## KNaMoF6 (P-31c, no. 163)
HSE results
calculated bandgap: 2.28 eV

## Y3Pd2 (R-3, no. 148)
r²SCAN results
calculated bandgap: 0.00 eV

## BaPrAgSe2S (Cmcm, no. 63)
HSE results
remark: 4f levels left out
calculated bandgap: 2.07 eV

## LiLuTe2 (P3m1, no. 156)
r²SCAN results
calculated bandgap: 1.74 eV

## Ta5CoRu5Pt (Imm2, no. 44), shear strain of +2.25% between the [010] and [001] directions
HSE results
calculated bandgap: 0.00 eV

## AgCu2MnSe4 (Aem2)
GGA-PBEsol results
calculated bandgap: 0.00 eV

## CdIn2I2Cl2 (C2/m, no. 12)
r²SCAN+rVV10 results
calculated bandgap: 2.31 eV

## W2Ti3C5 (P-6m2)
HSE results
calculated bandgap: 0.00 eV

## C7H7NS5 (P21/c, no. 14)
r²SCAN+rVV10 results
calculated bandgap: 2.06 eV

## V6PdAl (Pm-3)
r²SCAN results
calculated bandgap: 0.00 eV

## TlPbBr2Cl (Cmcm, no. 63)
r²SCAN+rVV10 results
calculated bandgap: 2.97 eV

## LiAcRuH6 (P-6m2, no. 187)
HSE results
calculated bandgap: 0.99 eV

## BaSrSnSe4 (Ama2)
HSE results
calculated bandgap: 2.86 eV

## ordered Al0.5In0.5Te (Cm, no. 8)
vdW-DF3-opt1 results
calculated bandgap: 0.00 eV

## SrCu2S2 (I41/amd)
HSE results
calculated bandgap: 3.07 eV

## MnPt2Al4 (P4/mmm, no. 123)
r²SCAN results
calculated bandgap: 0.00 eV

## Ca2Cu6Sb5 (I4/mmm)
r²SCAN results
calculated bandgap: 0.00 eV

## Cs3Tl(SO4)2 (P-3m1)
r²SCAN results
calculated bandgap: 4.80 eV

## Rb2ZrCl2I4 (C2/m), +0.5% biaxial strain in the (001) plane
HSE results
calculated bandgap: 2.95 eV

## Gd2MgIrO6 (P21/c)
HSE results
calculated bandgap: 1.36 eV

## SnSeO5 (C2/c), at 1.5 GPa
HSE results
calculated bandgap: 3.74 eV

## CsTiO6I (P312, no. 149), -2% (0001) biaxial strain
r²SCAN+D3(BJ) results
calculated bandgap: 2.79 eV

## CaAl2Br8 (C2/m, no. 12)
r²SCAN+rVV10 results
calculated bandgap: 4.57 eV

## Ga19P7Se13 (Cm, no. 8)
DD-RSH-CAM with spin-orbit coupling results
calculated bandgap: 1.82 eV